cubic IrCo3Fe4 (Im-3m, cubic); DFT-r2SCAN; unit cell volume: 194.4 Å³; number of atoms in the cell: 16